DFT results

Crystal  Space group  System  Theory  Remark  Result
Ni-Be compound Ni2Be  I4/mcm  -  r2SCAN  -  energy of formation -0.22 eV/atom
thorium zirconium sulfide (Th2ZrS6)  P-62m  -  r2SCAN+rVV10  -  energy of formation -2.10 eV/atom
amorphous In0.46Al0.35Sn0.11Zn0.08Ox  -  -  r2SCAN+rVV10  a learned potential made the glass  harmonic heat capacity (100 K) 0.180 J/(g K); harmonic heat capacity (150 K) 0.270 J/(g K); harmonic heat capacity (200 K) 0.344 J/(g K); harmonic heat capacity (250 K) 0.400 J/(g K); harmonic heat capacity (300 K) 0.442 J/(g K); harmonic heat capacity (400 K) 0.496 J/(g K)
calcium hexaaluminate  P6_3/mmc  neutral aluminum vacancy, Wyckoff position 12k (0.17, 0.34, 0.11), Al-rich limit  r2SCAN  -  defect formation energy 11.29 eV
Al2S3  Fddd  -  r2SCAN  -  hole mass (along a) 0.55 m_e; hole mass (along b) 1.4 m_e; hole mass (along c) 1.7 m_e
cesium telluride  Pnma  -  r2SCAN+rVV10 and r2SCAN  -  strongest infrared line 57 cm-1; strongest infrared line's intensity 52.3 km/mol; total infrared intensity 180 km/mol; highest polar longitudinal frequency 112 cm-1
NaZr2AsTe2  R-3m  -  r2SCAN, with independent particles  -  film's extinction coefficient k at 365 nm 1.59; film's refractive index n at 365 nm 3.15
gamma-magnesium orthogermanate  -  magnesium-site lithium  r2SCAN with HSE06 band edges  further charges may be stable  emission width at 300 K (electron capture at charge 0) 0.72 eV
nickel lithium phosphide (Ni5LiP)  P4/mmm  uniaxially strained by +4.5% along [110]  r2SCAN  -  volume 11.2 Å³/atom
Ca5Ga2Al  I4/mcm  -  r2SCAN  -  bulk modulus 33 GPa
AsTeSe3  P2_1/m  -  r2SCAN+rVV10  -  mean interband ε2 from 800 to 2500 nm 19
Ca-Au-Zn compound CaAuZn3  Cmcm  -  r2SCAN  -  field gradient Vzz (Ca) 1.90 ×10²¹ V/m²; field gradient's asymmetry (Ca) 0.05; quadrupole coupling size (Ca) 1.87 MHz; highest NQR line (Ca) 0.401 MHz
In3Te  P4/mmm  -  r2SCAN+rVV10  -  mean Bader basin volume (In) 26.0 Å³; mean Bader basin volume (Te) 33.8 Å³
Fm-3m ScSe(100) on P4/nmm Ba2OTe(001)  -  -  r2SCAN+rVV10  this method failed a lab check: work of separation  work of separation 0.33 J/m²
zinc-blende ZnSe  F-43m  Cl on Se's site next to interstitial H  HSE06  Cl_Se–H_i(+2) is lower with its parts further apart; shallow levels aren't counted  highest stable charge 2 e
Ba-Pd compound BaPd3  R-3m  -  r2SCAN  -  magnetisation 0.036 T; spin polarisation at Fermi level -13 %
C14H26Cu2N4O10  P-1  -  r2SCAN+rVV10  -  effective density of valence states at 300 K 3.2e+20 per cm³; distance to the next valence band of its spin 0.43 eV; distance to the valence top of the other spin 0.19 eV
1T-zirconium diselenide  P-3m1  -  r2SCAN+rVV10  without LO-TO splitting  top optical phonon 251 cm-1
Cd3Se2S  Cc  -  r2SCAN's bands fitted to HSE06's (with spin-orbit coupling)  -  band gap of the bands used, in HSE06 with spin-orbit coupling 1.60 eV
Ca2GeSi  Amm2  -  r2SCAN  -  elastic constant (C44) 33.8 GPa; elastic constant (C55) 38.0 GPa; elastic constant (C66) 51.8 GPa
V2P4S13  P-1  -  r2SCAN+rVV10  -  net moment 0.00 μB/atom
Zr-Co-Ga compound Zr2Co2Ga  Immm  -  r2SCAN  -  width of hyperbolic range 0.00 eV; mean interband ε2 from 800 to 2500 nm 39
La2GeTe4  Cc  -  r2SCAN+rVV10  -  volume 32.1 Å³/atom
Ho-Ni-Pb compound Ho5NiPb3  P6_3/mcm  -  r2SCAN  -  permittivity at 633 nm (ε1) 2.4; permittivity at 633 nm (ε2) 17
Pd-Pt-Al compound Pd3Pt2Al  Cmmm  -  r2SCAN  -  mean Bader basin volume (Pd) 15.3 Å³; mean Bader basin volume (Pt) 18.2 Å³; mean Bader basin volume (Al) 5.8 Å³
Nd-Fe-Rh compound Nd2Fe4Rh13  R3m  (02-21) face  r2SCAN  -  surface energy 2.06 J/m2
CsTlO2  R-3m  at 300 K  r2SCAN  -  lattice thermal conductivity 3.2 W/(m K); isotopically pure lattice thermal conductivity 3.2 W/(m K); lattice thermal conductivity in 100 nm grains 2.7 W/(m K); lattice thermal diffusivity 1.6 mm²/s; isochoric heat capacity 2.06 MJ/(m³ K); heat capacity weighted anharmonic linewidth percent of frequency 5.8
Y-Rh-Co compound Y2Rh2Co  Immm  at a pressure of 15 GPa  MS1  -  net moment 0.36 μB/atom
Pm-3m NdCd(111) on P-31m Ta2N(0001)  -  -  r2SCAN+rVV10  -  work of separation 2.88 J/m²; shortest distance across 2.90 Å; contact potential -1.03 eV
FeOCl  Pmmn  on the r2SCAN+U+rVV10 structure  RPA  -  cohesive energy 4.03 eV per atom
Cu3OF5  P1  -  r2SCAN  -  magnetisation 0.12 T; spin polarisation at Fermi level -45 %
CsKBrI  R3m  uniaxially strained by +1% along [0001]  PBEsol  without LO-TO splitting  top optical phonon 111 cm-1